formula; symmetry; case; theory; remark; result
orthorhombic CsGdZnSe3; No. 63; -; r2SCAN+rVV10; -; bulk elastic modulus 28 GPa
monoclinic gold monosulfide (AuS); No. 12; p-type transport; r2SCAN + spin-orbit coupling; The undoped crystal's own electrons and holes change the coefficient by 10 μV/K or more up to 10¹⁸ per cm³ at 600 K and up to 10¹⁹ at 900 K, and the second set's often at heavier doping and lower temperature too. Those values, of which some even have their sign reversed, hang on the gap, and on giving electrons and holes the same relaxation time. r2SCAN usually makes a gap too narrow. HSE06 gives these bands a gap of 1.00 eV; "peak relaxation-time-normalized power factor at room temperature 12 ×10¹⁰ W/(m K² s); peak relaxation-time-normalized power factor at 600 K 39 ×10¹⁰ W/(m K² s); peak relaxation-time-normalized power factor at 900 K 72 ×10¹⁰ W/(m K² s)"
orthorhombic BiAuO3; No. 62; -; r2SCAN+rVV10; -; "m_h* along b 2.8 m_0; hole mass parallel to the c-axis 3.1 m_0; hole effective mass along the a axis 4.5 m_0"
triclinic Mn3H13P7O17; No. 1; -; r2SCAN+U+rVV10; -; layer exfoliation energy 5.8 meV/Å^2
LaPt5Si3; Cmcm; -; DFT-r2SCAN; -; "Drude plasma energy ħΩ_p 3.08 eV; Fermi velocity v_F (rms) 4.52 ×10⁵ m/s; resistivity–mean free path product (ρλ) 25.7 ×10⁻¹⁶ Ω m²; minimum plasma energy ħω_p 2.48 eV; largest principal plasma frequency 3.85 eV; product of bulk resistivity and mean free path (ρ_0λ) along the optimal axis 18.1 ×10⁻¹⁶ Ω m²"
triclinic C9H10AsNO4; No. 2; -; DFT-HSE06; -; "theoretical E_g^dir 3.99 eV; theoretical band gap with SOC 3.97 eV"
Sc4AgAuGa2; R-3m; -; DFT-r2SCAN; -; ΔE_f -0.62 eV per atom
MnCoNiGa; F-43m; -; DFT-r2SCAN; -; "Mn 3d partial density of states at the Fermi level per eV per Mn atom 0.26; Co 3d partial density of states at the Fermi level per eV per Co atom 0.22; Ni 3d partial density of states at the Fermi level per eV per Ni atom 0.14; Ga 4s partial density of states at the Fermi level per eV per Ga atom 0.032; Ga 4p partial density of states at the Fermi level per eV per Ga atom 0.19"
MgHgTe2; I-42d; interstitial Hg, in the growth that favours it most; r2SCAN+rVV10 with HSE06 band edges; further charges may be stable; defect formation energy at the valence band maximum (q = +1) 0.62 eV
rhombohedral LaSb5O12; No. 166; (01-12) slab, 2 O termination above LaSb, from the bulk band edges; DFT-r2SCAN; -; surface ionisation energy 6.94 eV
monoclinic AgSb3S6; No. 12; -; DFT-r2SCAN; -; avg. 1NN shell distance (Sb site) 2.848 Å
orthorhombic La3AlSi2; No. 62; -; DFT-r2SCAN; metallic, and in good metals electrons carry most of the heat; "bulk-to-shear modulus ratio 1.47; longitudinal wave velocity 4.37 km/s; shear sound velocity 2.61 km/s; v_m 2.89 km/s; θ_D 286 K; minimum lattice thermal conductivity 0.59 W/(m K)"
tetragonal TiCu3; No. 123; -; SG4; -; "near-Fermi-level density of states (DOS, window half-width ≈ 0.2 eV) 0.730 states/eV per atom; mean Fermi velocity ⟨v_F⟩ 4.167 10⁵ m/s"
trigonal Al6N5; No. 156; -; DFT-r2SCAN; -; "lowest of the three principal plasma energies 0.05 eV; second-highest principal plasma energy divided by the highest 1; solar-weighted absorptance of a planar surface 63 %; −Re(ε)/Im(ε) at a wavelength of 555 nm 0.00; reflectance at 555 nm 35 %"
monoclinic KTaS5; No. 14; H_i defect; DD-RSH-CAM; -; "trap level E_t − E_v (−1/+1) 1.47 eV; trap depth E_c − E_t (−1/+1) 1.51 eV"
triclinic Ba3Te4O11; No. 2; -; DFT-r2SCAN; -; "C11 55.5 GPa; C12 25.8 GPa; C13 23.4 GPa; C22 54.0 GPa; C23 11.5 GPa; C33 75.7 GPa"
hexagonal Zr3RhIr2Ga3; No. 189; -; DFT-r2SCAN; -; "imaginary dielectric function ε_2 (interband only) at 0.5 eV 76; imaginary dielectric function ε_2 (interband only) at 0.75 eV 38; imaginary dielectric function ε_2 (interband only) at 1 eV 18; imaginary dielectric function ε_2 (interband only) at 1.25 eV 13; imaginary dielectric function ε_2 (interband only) at 1.5 eV 10; imaginary dielectric function ε_2 (interband only) at 2 eV 20"
CaPt2O6; P-31m; -; DFT-r2SCAN; -; "normalized volume derivative of the magnetic moment, (V/M)(dM/dV) 0.01; hydrostatic bulk modulus 93.0 GPa"
C17H13N3O; P-1; -; r2SCAN+rVV10; -; E(VB) − E(VB−1) 0.00 eV
rhombohedral Co3Sn2Se2; No. 166; -; DFT-r2SCAN; -; "ε_1 at 633 nm 8.9; ε_2 at 633 nm 17"
tetragonal MnNi14Al; No. 123; -; DFT-r2SCAN; -; "number of electrons in occupied 3d states per Mn atom 5.7; occupied Mn 3d band centre relative to E_F -2.74 eV; number of electrons in occupied 3d states per Ni atom 8.8; occupied Ni 3d band centre relative to E_F -2.29 eV; number of electrons in occupied 3p states per Al atom 2.7; occupied Al 3p band centre relative to E_F -4.40 eV"
rhombohedral Pt7MoN16; No. 148; -; DFT-r2SCAN; -; "calculated density 12.26 g cm⁻³; energy relative to the most stable decomposition products 453 meV atom⁻¹; cohesive energy of the solid 4.71 eV per atom; N(E_F) 0.19 per eV per atom"
monoclinic Ge8Bi2AsP3; No. 6; -; DFT-PBEsol; -; near-Fermi-level density of states (DOS, window half-width ≈ 0.4 eV) 0.389 states/eV per atom
orthorhombic BiInTe; No. 62; p-type transport; r2SCAN + spin-orbit coupling; The undoped crystal's own electrons and holes change the coefficient by 10 μV/K or more up to 10¹⁹ per cm³ at 600 K and up to 10²⁰ at 900 K, and the second set's often at heavier doping and lower temperature too. Those values, of which some even have their sign reversed, hang on the gap, and on giving electrons and holes the same relaxation time. r2SCAN usually makes a gap too narrow. HSE06 gives these bands a gap of 0.37 eV; "thermopower at 900 K for a doping level of 1e+18 cm⁻³ -93 μV/K; thermopower at 900 K for a doping level of 1e+20 cm⁻³ 203 μV/K; thermopower at 900 K for a doping level of 1e+21 cm⁻³ 68 μV/K"
cubic Ti6Rh7Al16; No. 225; -; DFT-r2SCAN; -; hydrostatic bulk modulus 153 GPa
Sr2Pd4PtSn3; P-4m2; -; DFT-r2SCAN; -; DOS at E_F with SOC 0.54 per eV per atom
orthorhombic Mg6Rh5Bi; No. 71; -; DFT-r2SCAN; -; "zz component of the Bi electric-field-gradient tensor in its principal axis system 25.1 ×10²¹ V/m²; EFG asymmetry parameter η at the Bi site 0.03; abs(C_Q) for Bi 256 MHz; position of the highest-frequency peak in the bismuth NQR spectrum 42.7 MHz"
tetragonal PdPt4Au4; No. 139; -; DFT-r2SCAN; -; "mean Bader atomic volume of palladium 14.7 Å^3; mean Bader atomic volume of platinum 16.3 Å^3; mean Bader atomic volume of gold 16.4 Å^3"
tetragonal BiZnO2F; No. 99; at 300 K; r2SCAN+rVV10; -; "lattice thermal conductivity along the a axis 5.6 W/(m K); lattice contribution to the b-axis thermal conductivity 5.6 W/(m K); phonon thermal conductivity parallel to c 2.1 W/(m K)"
orthorhombic TaNiTe5; No. 63; -; r2SCAN+rVV10; -; "imaginary dielectric function ε_2 (interband only) at 3 eV 12; imaginary dielectric function ε_2 (interband only) at 5 eV 8.4"
rhombohedral PtAu; No. 166; -; DFT-r2SCAN; -; near-Fermi-level density of states (DOS, window half-width ≈ 0.4 eV) 0.622 states/eV per atom
monoclinic AlScN2; No. 12; -1.5% biaxial strain in the (100) plane; r2SCAN-L; -; "strain-induced change in total energy 8.598 meV atom⁻¹; mean in-plane normal stress in the tension-positive convention -8.831 GPa"